| Crystal | Space group | Theory | Remark | Result | experimental value |
|---|---|---|---|---|---|
| Pd5CuAg4 | P4/mmm | r²SCAN | - | hull distance 15 meV atom⁻¹; atomization energy per atom 3.66 eV per atom; density of states at the Fermi level 0.40 per eV per atom; bare electronic specific heat coefficient γ 9.5 mJ/(mol K²); ρ<sub>calc</sub> 11.04 g/cm³ | - |
| V<sub>4</sub>AuC<sub>2</sub>As | P-6m2 | r²SCAN | - | hull distance 52 meV atom⁻¹; atomization energy per atom 5.54 eV per atom; density of states at the Fermi level 0.67 per eV per atom; bare electronic specific heat coefficient γ 12.64 mJ/(mol K²); ρ<sub>calc</sub> 8.56 g/cm³; formation enthalpy with spin-orbit coupling -0.521 eV per atom | - |
| HfPtAu | P4/nmm | r2SCAN, harmonic, at constant volume | - | constant-volume heat capacity at 298 K (r2SCAN, harmonic approximation) 73.2 J/(mol K) | - |
| Hf<sub>3</sub>SiO<sub>8</sub> | P-43m | GGA-PBEsol | - | lowest zone-center optical phonon frequency (negative if imaginary) 92.82 cm⁻¹; average linear thermal expansion coefficient at 300 K 5.816 ppm/°C; Grüneisen γ(300 K) 1.543; constant-pressure heat capacity (Cp) at 300 K 214.2 J/(mol K); standard entropy at 298.15 K 202.0 J/(mol K) | - |
| Ti3NSe3 | P21/m | r²SCAN | - | hull distance 107 meV atom⁻¹; atomization energy per atom 5.19 eV per atom; density of states at the Fermi level 0.36 per eV per atom; bare electronic specific heat coefficient γ 5.95 mJ/(mol K²); ρ<sub>calc</sub> 5.46 g/cm³ | - |
| SrMgPd5P2 | P4/mmm | r²SCAN | - | hull distance 0.0 meV atom⁻¹; atomization energy per atom 4.23 eV per atom; density of states at the Fermi level 0.26 per eV per atom; bare electronic specific heat coefficient γ 5.58 mJ/(mol K²); ρ<sub>calc</sub> 7.98 g/cm³ | - |
| Sr<sub>7</sub>Mn<sub>7</sub>O<sub>20</sub> | P2/m | harmonic phonons (r2SCAN+U, with PBEsol+U's Born charges) | - | vibrational entropy at 298 K (r2SCAN+U) 690 J/(mol K); C<sub>V</sub> at 298 K (harmonic, r²SCAN+U) 680 J/(mol K); r2SCAN+U frequency of the lowest cell-doubling zone-boundary phonon (imaginary modes listed as negative) 48 cm⁻¹; ω<sub>upper</sub>/ω<sub>lower</sub> of the lowest-lying phonon gap (r2SCAN+U, 1 if none) 1; ω<sub>max</sub>(Γ) (r2SCAN+U, no LO-TO splitting) 726 cm⁻¹; largest imaginary phonon frequency (r2SCAN+U, reported as negative, 0 if none) 0 cm⁻¹ | - |
| Sc2ZnSi | P21/m | r²SCAN | - | hull distance 65 meV atom⁻¹; atomization energy per atom 4.15 eV per atom; density of states at the Fermi level 0.73 per eV per atom; bare electronic specific heat coefficient γ 6.88 mJ/(mol K²); ρ<sub>calc</sub> 4.01 g/cm³ | - |
| TiNb<sub>5</sub>Mo<sub>6</sub> | Immm | r²SCAN | - | hull distance 17 meV atom⁻¹; atomization energy per atom 6.00 eV per atom; density of states at the Fermi level 0.75 per eV per atom; bare electronic specific heat coefficient γ 21.2 mJ/(mol K²); ρ<sub>calc</sub> 9.12 g/cm³ | - |
| silver metaphosphate (AgPO<sub>3</sub>) | P2<sub>1</sub>/c | r²SCAN | - | isochoric heat capacity C<sub>V</sub> at T = 50 K 28.0 J/(mol K); isochoric heat capacity C<sub>V</sub> at T = 100 K 47.0 J/(mol K); isochoric heat capacity C<sub>V</sub> at T = 200 K 70.5 J/(mol K); isochoric heat capacity C<sub>V</sub> at T = 298 K 85.5 J/(mol K); isochoric heat capacity C<sub>V</sub> at T = 600 K 109.0 J/(mol K); isochoric heat capacity C<sub>V</sub> at T = 1000 K 118.0 J/(mol K) | - |
| amorphous Al46Zr30Si15Hf9 oxide | - | r2SCAN+rVV10 | a learned potential made the glass | phonon contribution to the entropy at 300 K 1.89 k_B per atom; zero-point energy 83.6 meV atom⁻¹ | - |
| ZrRhAl<sub>5</sub> | P4/mmm | r²SCAN | - | hull distance 6 meV atom⁻¹; atomization energy per atom 4.84 eV per atom; density of states at the Fermi level 0.28 per eV per atom; bare electronic specific heat coefficient γ 4.55 mJ/(mol K²); ρ<sub>calc</sub> 4.64 g/cm³ | - |
| Cu<sub>3</sub>AsS<sub>4</sub> | Pmc2<sub>1</sub> | PBEsol+DMFT | - | Sommerfeld parameter γ 16.704 mJ/(mol K²) | - |
| Pt<sub>10</sub>NiPd | C2/m | PBEsol+DMFT | - | Sommerfeld parameter γ 41.04 mJ/(mol K²) | - |
| Mg<sub>4</sub>PdPt<sub>2</sub>Au | R-3m | r²SCAN | - | hull distance 20 meV atom⁻¹; atomization energy per atom 3.99 eV per atom; density of states at the Fermi level 0.31 per eV per atom; bare electronic specific heat coefficient γ 5.84 mJ/(mol K²); ρ<sub>calc</sub> 10.25 g/cm³; formation enthalpy with spin-orbit coupling -0.751 eV per atom | - |
| β-Ta<sub>3</sub>Ge | - | r²SCAN | - | hull distance 0.0 meV atom⁻¹; atomization energy per atom 7.27 eV per atom; density of states at the Fermi level 0.47 per eV per atom; bare electronic specific heat coefficient γ 4.44 mJ/(mol K²); ρ<sub>calc</sub> 14.81 g/cm³; formation enthalpy with spin-orbit coupling -0.341 eV per atom | Ta3Ge (Fe3P type, I-4): density 14.83 g/cm³ (X-ray density, X-ray powder diffraction) |